[r²SCAN+rVV10] In2S3 (C2/m, monoclinic), cell parameters taken from Sn2S3: mean distance to the nearest neighbour = 2.589 Å, mean distance from the In site to its 6 nearest neighbours = 2.685 Å
[r²SCAN+U] CaCrO2I (C2/m, monoclinic): energy above hull = 124 meV/atom, density = 4.01 g/cm³, formation energy with spin-orbit coupling = -2.326 eV/atom
[r2SCAN meta-GGA] Y3Au4In2 (Amm2, orthorhombic): reflectance (450 nm) = 49 %, reflectance (550 nm) = 54 %, reflectance (633 nm) = 57 %, reflectance (650 nm) = 58 %
[r²SCAN+D3(BJ)-ATM+SOC] C4N5Te3 (P-1): density of states within about 0.4 eV of the Fermi level = 0.191 states/eV per atom
[DFT (PBEsol)] UMo4C4 (I4/m, tetragonal): formation energy = -0.25 eV per atom
[r²SCAN and HSE06] NaCuPO4 (P212121) (remark: signs depend on the cell's orientation): piezoelectric stress coefficient (e14) = -0.14 C/m², piezoelectric stress coefficient (e25) = 0.04 C/m², piezoelectric stress coefficient (e36) = -0.07 C/m²
[r²SCAN+rVV10] InAsSe (Pnma, orthorhombic): lattice thermal conductivity in its best direction at 300 K by the Boltzmann equation in r2SCAN = 10.87 W/(m K)
[DFT (PBEsol)] La2TeS (R3m) (remark: without LO-TO splitting): highest zone-center phonon = 273 cm⁻¹
[r²SCAN+rVV10] In5P3Te3 (Pmm2, orthorhombic): volume = 29.9 Å³ per atom
[r²SCAN+rVV10] C12H5Cl2N5O7 (P-1, triclinic): electrons per atom (filled shells, C 2p) = 2.6, band centre from the valence band top (filled shells, C 2p) = -5.00 eV, electrons per atom (filled shells, H 1s) = 0.6, band centre from the valence band top (filled shells, H 1s) = -5.73 eV, electrons per atom (filled shells, O 2p) = 4.3, band centre from the valence band top (filled shells, O 2p) = -3.39 eV
[r²SCAN+D3(BJ)] C6H4INO (P2_1, monoclinic) (remark: doubtful): electron effective mass = 2.95 electron masses
[r²SCAN with HSE06 band edges] ordered Sn0.5Ge0.5O2 (Cmmm, orthorhombic), Sb on the Ge site (remark: further charges may be stable): transition level above valence band (+1/0) = 2.95 eV, transition level below conduction band (+1/0) = 0.02 eV